DFT results

1. quartz (SiO2) (P3221, #154), defect pair of F replacing O and interstitial F: r2SCAN metastable transition level above valence band (-1/-2) 5.16 eV
2. ordered Hf0.5Zr0.5O2 (Pc, #7), defect pair of Al replacing Hf and Y replacing Hf, alloy with ordered site occupancy: r2SCAN (remark: the host may rearrange around Al_Hf–Y_Hf(0)) metastable transition level above valence band (0/-1) 0.65 eV